crystal; space group; theory; result
monoclinic Hf2ZrNi3PdAs4; Pm, #6; DFT (r2SCAN); cell volume V (11 atoms) 182.3 Å³
orthorhombic BiMoN3; Cmcm, #63; hybrid DFT (HSE06); "cell volume 289.8 Å³; number of atoms in the cell 20"
hexagonal MgHfB4; P6/mmm, #191; DFT (r2SCAN); unit cell volume (Z = 1) 58.92 Å³
orthorhombic BAlNP; Pmm2, #25; DFT (PBEsol); unit cell volume (4 atoms) 44.30 Å³